Calculated properties

Task: estimate the DFT (r2SCAN) result for Ni5GaAl4 [P4/mmm].
Answer: interband part of Im ε(ω) at a photon energy of 0.5 eV 7.2, interband part of Im ε(ω) at a photon energy of 0.75 eV 2.2, interband part of Im ε(ω) at a photon energy of 1 eV 1.7, interband part of Im ε(ω) at a photon energy of 1.25 eV 3.4, interband part of Im ε(ω) at a photon energy of 1.5 eV 4.0 and interband part of Im ε(ω) at a photon energy of 2 eV 6.2

Q: What does hybrid DFT (HSE06) give for In3Ga2Sn2 [C2/m]?
A: The theoretical VBM–CBM gap is 0.00 eV.